Simulation summary

Task: estimate the r²SCAN result for the Rh host with Y solute at T = 850 K.
Answer: GB segregation free energy -1.248 eV, strongest segregation energy -1.507 eV and solute misfit volume 9.487 Å^3

Q: What does r²SCAN+rVV10 with HSE06 band edges give for F_S in Ba2P2S6 (barium hexathiohypodiphosphate) (P21/c, #14) (Wyckoff position 4e (0.14, 0.21, 0.96), at the chemical potential limit most favorable to the defect) (remark: further charges may be stable)?
A: The formation energy in the +1 charge state with the Fermi level at the valence band maximum is -0.63 eV and the formation energy in the -1 charge state with the Fermi level at the valence band maximum is 3.59 eV.